Within r2SCAN, InGeTaS₅ in P1̄ is found to have an electron effective mass m* of 0.48 m0.